| Crystal | System | Functional | Remark | (1+/0) CTL above the VBM [eV] | (1+/0) CTL below the CBM [eV] |
|---|---|---|---|---|---|
| orthorhombic Sr<sub>2</sub>Si | point defect Y<sub>Sr</sub>, site 4c at 0.15 0.25 0.58 | r²SCAN with HSE06 band edges | further charges may be stable | 0.81 | 0.01 |